Calculated properties

According to DFT-r2SCAN, SrBiSbO6 [P-31c] has a density of states effective mass for electrons of 0.50 mₑ, a 300 K effective density of conduction-band states NC of 9e+18 per cm³, an energy separation between the two lowest conduction bands of 0.46 eV, a hole effective mass of 5.5 mₑ, a valence-band density-of-states effective mass of 8.3 mₑ and a VB effective density of states at room temperature of 6e+20 per cm³.
At the DFT-r2SCAN level, NbMo3Mn8 [P3m1] shows a density of states at the Fermi level of 0.53 per eV per atom.
According to DFT-r2SCAN, Co3Rh [P63/mmc] has an interband ε2 at 3 eV of 16 and an interband ε2 at 5 eV of 6.1.
According to r2SCAN+rVV10 with HSE06 band edges, a Ba3W2O9(11-23) (R-3c)/Lu2Si2O7(010) (C2/m) junction has a valence band lineup (Ba3W2O9 measured from Lu2Si2O7) of -0.285 eV and a conduction band lineup (Ba3W2O9 measured from Lu2Si2O7) of -2.09 eV.
According to DFT-r2SCAN, Ac2CuUS6 [C2/m] has a mean atomic volume of 24.2 Å3/atom.
According to DFT-HSE06, Ba3MnO4(PO4) [R3m] has an E_form of -2.61 eV atom⁻¹.
According to r2SCAN shifted to the HSE06 gap + SOC, magnesium antimonide [R-3c] has a computed absorption onset relative to the band gap of 1.63 eV, a direct optical absorption onset E_onset at 10 μm⁻¹ of 2.29 eV, a linear absorption coefficient (direct transitions, 589 nm) of 4.2 per μm and a η_max of an ideal 0.5 μm thick solar cell (direct transitions only) of 1.5 %.
At the r2SCAN with HSE06 band edges level, N substituting for O in Ca6HfO8 [Fm-3m] (site 24e at 0.22 0 0) shows a (3+/2+) charge transition level above the VBM of 0.73 eV, a (3+/2+) charge transition level below the CBM of 5.11 eV, a (2+/+) charge transition level above the VBM of 0.74 eV, a (2+/+) charge transition level below the CBM of 5.11 eV, a (+/0) charge transition level above the VBM of 1.42 eV and a (+/0) charge transition level below the CBM of 4.43 eV.
According to DFT-r2SCAN, RbBe2AsH2 [Cmcm] has a computed band gap of 2.72 eV.
According to r2SCAN+rVV10 shifted to the HSE06 gap, RbCd3Br7 [C2/m] has a refractive index for 589 nm light polarised at an angle of 43° to the a-axis of 1.96, a principal refractive index at 589 nm (axis inclined 33° to c) of 2.06 and a RI at 589 nm (along b) of 2.09.
According to r2SCAN+rVV10, Sr2NbN3 [C2/c] has a highest AO figure of merit for longitudinal acoustic waves of 5.93 10⁻¹⁵ s³/kg, a maximum Brillouin figure of merit n⁷p²/(ρv) of 525 10⁻⁹ m² s/kg, a dn_avg/dP of 5.62 10⁻³ per GPa and a maximum stress-optic coefficient of 10.14 per TPa.
According to DFT-r2SCAN, stannite-type copper manganese tin sulfide has an rms displacement of Cu along c at 298 K of 0.136 angstrom, a u_rms of Cu perpendicular to c at 298 K of 0.129 angstrom, an rms displacement of Mn along c at 298 K of 0.118 angstrom, a u_rms of Mn perpendicular to c at 298 K of 0.109 angstrom, an rms displacement of Sn along c at 298 K of 0.094 angstrom and a u_rms of Sn perpendicular to c at 298 K of 0.096 angstrom.
At the r2SCAN + SOC level, LaNi12 [I4/mmm] shows a spin magnetization μ₀M of 0.52 T.
According to DFT-r2SCAN, Pd2PtCu2Au2 [C2/m] has an elastic shear modulus of 44.9 GPa, a Young's modulus of elasticity of 124 GPa, a Poisson ratio of 0.38, a crystal density of 14.8 g/cc, a bulk modulus of elasticity of 177 GPa and an elastic anisotropy index Aᵁ of 1.3.
According to r2SCAN with HSE06 band edges, Cr on Er's site in NaErO2 [C2/c] (site 4e at 0 0.31 0.25) (remark: 4f levels left out) has a (0/−) charge transition level above the VBM of 4.53 eV, a (0/−) charge transition level below the CBM of 1.34 eV, a (−/2−) charge transition level above the VBM of 5.72 eV and a (−/2−) charge transition level below the CBM of 0.15 eV.
According to r2SCAN+rVV10 with HSE06 band edges, LaOI on HfS2 has a conduction band lineup (LaOI measured from HfS2) of 2.39 eV.